DFT results

DFT (r2SCAN) gives TiNi3PtAl (I4/mmm) a bulk modulus of 209 GPa. r2SCAN+rVV10 predicts that NiSbTe (P3m1, trigonal) has a bulk modulus of 51 GPa.